{"compound": "alpha-TiNI", "method": "r2SCAN+D3", "unit-cell volume (Z = 2) [Å³]": 124.7}
{"compound": "BaNaH3", "space_group": "Pm-3m", "method": "r²SCAN", "cell volume V (Z = 1) [Å³]": 76.70}
{"compound": "InSc2N3", "space_group": "P-3m1", "method": "r²SCAN", "unit cell volume (Z = 1) [Å³]": 71.24}
{"compound": "Nb2Ta2Ti2C3", "space_group": "C2/m", "method": "PET-MAD-S 1.6 (machine-learned potential)", "remark": "doubtful: it relaxed to a cell whose proportions differ from the given one's by over 8%", "unit cell volume [Å³]": 246.2, "number of atoms in the cell": 18}